DFT results

| Formula | Space group | System | Method | Remark | Result | experiment |
|---|---|---|---|---|---|---|
| rhombohedral BaSrPtSi | R3m | - | r2SCAN+rVV10 | - | ε2^inter(0.5 eV) 49; ε2^inter(0.75 eV) 32; ε2^inter(1 eV) 22; ε2^inter(1.25 eV) 25; ε2^inter(1.5 eV) 14; ε2^inter(2 eV) 8.1 | - |
| NbFeNiSi2 | I-4m2 | - | MACE-MPA-0 (machine-learned potential) | - | bulk modulus K 209 GPa | - |
| tetragonal In2TeS4 | I4/m | - | r2SCAN+rVV10 | - | single-axis rms displacement u_rms (In, 298 K) 0.129 Å; single-axis rms displacement u_rms (Te, 298 K) 0.118 Å; single-axis rms displacement u_rms (S, 298 K) 0.120 Å | - |
| monoclinic Cu2CoF6 | C2/m | - | r2SCAN+U | - | volume 12.0 Å³/atom | - |
| tetragonal MgHfPtZn | P42/mmc | - | PBEsol | doubtful | relative energy E_rel (reference: F-43m ordering) 31.95 meV/atom | - |
| orthorhombic Ca7IrN6 | Ibam | - | r2SCAN | - | K/μ 1.82; longitudinal acoustic velocity 6.17 km/s; shear wave velocity 3.47 km/s; average sound velocity 3.87 km/s; TD 457 K; theoretical minimum κL 1.1 W m-1 K-1 | - |
| Sr2CoMoO6 | C2/m | Sr 3d core level, reference: strontium, in space group 225 | r2SCAN | - | EB measured from E_VBM 132.83 eV; XPS chemical shift -1.37 eV; ΔBE (initial-state contribution) -2.87 eV; final-state contribution to the core-level shift 1.50 eV | - |
| trigonal Cs2LiIrBr6 | P-3m1 | Cl at the Br position, 1-in-18 replacement | r2SCAN+D3(BJ)-ATM | - | substitution energy -0.30 eV | - |
| LaNiZnSn2 | P4/nmm | - | r2SCAN | metallic, and in good metals electrons carry most of the heat | κe (Wiedemann–Franz, 300 K) 34 W m-1 K-1; longitudinal acoustic velocity 4.05 km/s; theoretical minimum κL 0.58 W m-1 K-1 | - |
| monoclinic BaSr2Y2Cu2PtO10 | Cm | - | r2SCAN | - | G-modulus 51.2 GPa; modulus of elasticity in tension 134 GPa; Poisson ratio 0.31; theoretical density 6.52 g cm⁻³; B 110 GPa; universal elastic anisotropy index 0.69 | - |
| monoclinic Tl6Br5F | C2/m | - | r2SCAN+rVV10 shifted to the HSE06 gap | - | calculated absorption threshold measured from the band-gap energy 0.36 eV; direct absorption onset at α = 10 μm⁻¹ 3.51 eV; direct absorption coefficient at 589 nm 0.00 per μm; ideal solar cell efficiency η (thickness L = 0.5 μm, direct absorption) 8.9 % | - |
| rhombohedral In4Al3P6As | R3m | - | r2SCAN | - | mh* (harmonic average over directions) 0.294 m_e | - |
| orthorhombic Ba8RhAu3 | C222 | - | r2SCAN | - | stiffness matrix element C11 23.4 GPa; stiffness matrix element C12 8.1 GPa; stiffness matrix element C13 11.7 GPa; stiffness matrix element C22 19.8 GPa; stiffness matrix element C23 8.1 GPa; stiffness matrix element C33 30.6 GPa | - |
| tetragonal Ti4CoNi | P4/mmm | - | r2SCAN | - | ε2^inter(0.5 eV) 58; ε2^inter(0.75 eV) 45; ε2^inter(1 eV) 35; ε2^inter(1.25 eV) 36; ε2^inter(1.5 eV) 33; ε2^inter(2 eV) 26 | - |
| AgAlS2 | P3m1 | - | HSE06 | - | calculated energy gap 2.87 eV | AgAlS2 (chalcopyrite, I-42d): band gap 3.13 eV |
| Y2PtSn | P21/m | - | r2SCAN | - | density of electronic states at εF 0.25 per eV per atom | - |